crystal & symmetry & system & method & remark & result \\
\hline
K$_{2}$CrH$_{2}$F$_{8}$ & No. 14 & - & r2SCAN+U & - & average QTAIM atomic volume of K 19.1 Å³; average QTAIM atomic volume of Cr 6.3 Å³; average QTAIM atomic volume of H 1.0 Å³; average QTAIM atomic volume of F 16.0 Å³ \\
Ba2MgGe2O7 & P-421m & holes & r2SCAN+SOC & The holes are so heavy that they may hop rather than move in bands, which the calculation assumes & Seebeck coefficient S at T = 900 K and doping concentration 1e+18 cm⁻³ 879 μV/K; Seebeck coefficient S at T = 900 K and doping concentration 1e+19 cm⁻³ 681 μV/K; Seebeck coefficient S at T = 900 K and doping concentration 1e+20 cm⁻³ 482 μV/K; Seebeck coefficient S at T = 900 K and doping concentration 1e+21 cm⁻³ 284 μV/K \\
Co(IO$_{3}$)$_{2}$ (cobalt iodate) & No. 4 & - & r2SCAN meta-GGA & - & T$_{C}$ 5.1 K; mean-field critical temperature 7.2 K; Curie–Weiss temperature 7.2 K; magnon bandwidth W 2.9 meV; stiffness constant D in the magnon dispersion E = Dq² 5.4 meV Å²; exchange stiffness 0.05 pJ/m \\
BaZn$_{2}$(BO$_{3}$)$_{2}$ & No. 2 & - & r2SCAN meta-GGA & - & position of the strongest infrared absorption band 1288 1/cm; maximum IR mode intensity 2908 km/mol; total IR intensity 7592 km/mol; highest polar LO phonon frequency 1413 1/cm \\
Rb3La2NpTe6 & C2/m & - & r2SCAN+rVV10 & - & net spin moment 0.33 Bohr magnetons per atom \\
CsLiPbCl4 & P21/m & - & r2SCAN+rVV10 & - & principal EFG component V$_{zz}$ at the Cs site -5.33 ×10²¹ V/m²; asymmetry parameter of the electric field gradient at Cs 0.83; Cs quadrupolar coupling magnitude 0.442 MHz; highest zero-field quadrupole resonance frequency of the Cs nuclei 0.088 MHz; principal EFG component V$_{zz}$ at the Li site -0.047 ×10²¹ V/m²; asymmetry parameter of the electric field gradient at Li 0.49 \\
La$_{3}$CdAlS$_{7}$ & No. 173 & - & r2SCAN meta-GGA & - & mean Bader charge on lanthanum atoms 1.97 e; mean Bader charge on cadmium atoms 0.91 e; mean Bader charge on aluminum atoms 2.35 e; mean Bader charge on sulfur atoms -1.31 e \\
1L-MgPSe$_{3}$/1L-WSe$_{2}$ & - & - & HSE06 with r2SCAN's spin-orbit shift & - & calculated band gap E$_{g}$ of WSe$_{2}$ 1.72 eV; calculated band gap E$_{g}$ of MgPSe$_{3}$ 3.04 eV \\
LaCd(111)/Si$_{2}$N$_{2}$O(100) junction & - & - & r2SCAN+rVV10 & - & shortest interatomic distance across the interface 2.38 Å \\
Ga$_{8}$SbP$_{7}$ & No. 216 & (311) facet & r2SCAN meta-GGA & - & E$_{surf}$ 0.95 J/m^2 \\
CoNiAl$_{2}$ & No. 123 & (001) facet, top layer half a plane of Ni, then Al & r2SCAN meta-GGA & - & directionally averaged tensile surface stress 1.8 N/m \\
KBeCrTe$_{3}$ & No. 63 & - & r2SCAN+rVV10 & - & minimum Be–Te interatomic distance 2.44 Å; minimum Cr–Te interatomic distance 2.77 Å; minimum K–Te interatomic distance 3.52 Å \\
CaRh$_{3}$Si$_{2}$ & No. 191 & neutral Rh-site vacancy & r2SCAN meta-GGA & - & ΔM$_{tot}$ per vacancy 0.00 Bohr magnetons \\
4H-lead(II) iodide & No. 186 & at a temperature of 300 K & r2SCAN+rVV10 & - & lattice thermal conductivity 0.70 W/m·K; κ$_{L}$ (isotopically pure) 0.70 W/m·K; lattice thermal conductivity of a polycrystal with 100 nm grains 0.57 W/m·K; lattice contribution to the thermal diffusivity 0.72 mm²/s; volumetric heat capacity at constant volume 0.97 MJ/(m³ K); heat-capacity-weighted anharmonic linewidth-to-frequency ratio in percent 4.7 \\
Tl$_{3}$Mg$_{2}$Cl$_{7}$ & No. 65 & - & r2SCAN+rVV10 & - & E above hull 21 meV per atom; crystal binding energy relative to isolated atoms 3.38 eV per atom; density ρ 5.05 g/cc; ΔE$_{f}$ with SOC -1.675 eV per atom \\
Na$_{3}$Ag$_{3}$CdBr$_{8}$ & No. 166 & - & r2SCAN+rVV10 & - & in-plane (ab) hole effective mass 2.6 m0; effective hole mass along the crystallographic c axis 5.2 m0 \\
SrHSI & No. 186 & in the SrHSBr lattice & HSE06 hybrid DFT & - & calculated band gap 4.94 eV \\
BaSnSb$_{2}$O$_{8}$ & No. 164 & - & TASK & doubtful & directional harmonic mean hole mass ⟨1/m$_{h}$*⟩⁻¹ 2.349 m0 \\
AsSb$_{5}$ & No. 8 & - & r2SCAN+D3(BJ) & - & lattice parameter along the a axis 12.10 Å; cell length b 4.110 Å; c-axis lattice parameter 8.735 Å; density ρ 5.991 g/cc; average nearest-neighbor distance 2.772 Å; β (conventional cell) 119.2 degrees \\
NaCuZr$_{2}$F$_{11}$ & No. 2 & - & r2SCAN meta-GGA & - & Δa/a$_{0}$ in percent at a ΔV/V$_{0}$ of 1% 0.57; percentage b-axis strain at 1% volumetric strain 0.31; percentage lattice strain Δc/c at 1% volume dilatation 0.13 \\
MnCo$_{2}$In & No. 225 & - & r2SCAN meta-GGA & doubtful: the cells may be in different spin or electronic states, so their differences needn't come from the stated change & net spin moment 1.44 Bohr magnetons per atom \\
Mg$_{2}$FeTaO$_{6}$ & No. 146 & - & r2SCAN+U & - & Mg RMS displacement per axis at 298 K 0.072 Å; Fe RMS displacement per axis at 298 K 0.063 Å; Ta RMS displacement per axis at 298 K 0.054 Å; O RMS displacement per axis at 298 K 0.071 Å \\
IrGe on top of CdTe(001) & - & - & r2SCAN with HSE06 band edges & this method failed a lab check: a barrier's change between two contacts on one III–V crystal; this method failed a lab check: a barrier's change between two nitrides or other such compounds on Si or Ge & Schottky barrier height for electrons 0.36 eV; Schottky barrier height for holes 0.88 eV \\
AlGa$_{5}$Te$_{6}$ & No. 8 & - & r2SCAN+rVV10 & doubtful: it includes the strain energy of another functional's geometry & ΔH$_{mix}$ relative to GaTe (C2/m) and AlTe (C2/m) -3.510 meV per atom \\